formula & symmetry & system & functional & result \\
\hline
RhPdAgIn & F-43m & - & r²SCAN & a-axis lattice constant 6.386 Å; crystal density 11.02 g/cm^3; average nearest-neighbor distance 2.765 Å; min. internuclear distance 2.765 Å \\
Pt3 S1 Se4 Te1 & P3m1 & Fe substitutional on Te (Fe_Te), 1-in-4 replacement & r2SCAN+D3(BJ) & a-axis lattice constant 3.745 Å; c 15.13 Å; mean distance between the dopant and its 3 nearest neighbours 2.517 Å; relative variation of the volume per atom -3.487 % \\